Simulation summary

We ran r²SCAN+D3(BJ)-ATM on monoclinic Sc4AlN5 in #12 and found that its volume of the unit cell (20 atoms) is 214.4 Å³.
When Ba4Mg(CN2)4F2 in P21/c is calculated with r2SCAN meta-GGA, the volume of the unit cell (38 atoms) is 572.7 Å³ and the volume per atom is 15.07 Å³.
We ran MACE-MPA-0 (machine-learned potential) on SrZrFe4Ge4 in C2/m (remark: doubtful: it relaxed to a cell whose proportions differ from the given one's by over 8%) and found that its volume of the unit cell (Z = 2) is 328.3 Å³ and its volume per atom is 16.41 Å³.
We ran HSE06 hybrid DFT on trigonal GaIn3As4 in #164 and found that its volume of the unit cell (8 atoms) is 177.0 Å³.